Computed values

compound & symmetry & case & method & result \\
\hline
BaWTeO5F2 & P21/c & O on F's site, site 4e at 0.42 0.03 0.6 & HSE06 hybrid DFT & transition level ε(+/-) measured from the VBM 1.36 eV; transition level ε(+/-) measured down from the CBM 3.17 eV \\
F-43m AlAs(110) on F-43m GaN(110) & - & - & r²SCAN+rVV10 & work of separation W_sep 1.75 J m⁻²; minimum atom–atom distance between film and substrate 1.85 Å; interface dipole barrier 0.180 eV \\
Ag₄Au₅In & P4/mmm & - & r2SCAN meta-GGA & L* value 93; color coordinate a* -2; b* value 15; C* (CIELAB color) 16 \\
(001) Mg₈Hg₃OsS₁₂ surface & P1 & another cut of the same face & r2SCAN meta-GGA & γ_surf 0.5 J m⁻² \\